Within r2SCAN meta-GGA, orthorhombic Ga$_2$AuMg$_5$ [No. 55] is found to have a states at the Fermi level of 0.31 per eV per atom.
rhombohedral Pd$_9$Sc$_2$Ca [No. 166] was studied in r2SCAN meta-GGA, where its states at the Fermi level equals 0.76 per eV per atom.
Within r2SCAN meta-GGA, Ba2RhAuGa [P4/nmm] is found to have a states at the Fermi level of 0.45 per eV per atom.
Sc6Co16Si7 [Fm-3m] was studied in r2SCAN meta-GGA, where its states at the Fermi level equals 0.67 per eV per atom.
Within r2SCAN meta-GGA, monoclinic Au$_4$Ag [No. 12] is found to have a states at the Fermi level of 0.25 per eV per atom.
Y3Ru2Sn3 [C2/m] was studied in r2SCAN meta-GGA, where its states at the Fermi level equals 0.50 per eV per atom.
Ni2RuRh5 [I4/mmm] was studied in r2SCAN meta-GGA, where its states at the Fermi level equals 0.86 per eV per atom.
monoclinic Pt$_2$Rh$_3$Fe$_4$ [No. 12] was studied in r2SCAN meta-GGA, where its states at the Fermi level equals 0.57 per eV per atom.
Within r2SCAN meta-GGA, rhombohedral SnPtRh$_2$Sc$_4$ [No. 166] is found to have a states at the Fermi level of 0.40 per eV per atom.
hexagonal Al$_3$PtCa$_3$Si$_2$ [No. 189] was studied in r2SCAN meta-GGA, where its states at the Fermi level equals 0.34 per eV per atom.
hexagonal Dy$_5$Si$_3$B [No. 193] was studied in r2SCAN meta-GGA, where its states at the Fermi level equals 0.74 per eV per atom.
Within r2SCAN+rVV10, tetragonal BiGa$_4$Sb$_2$Te [No. 121] is found to have a states at the Fermi level of 0.34 per eV per atom.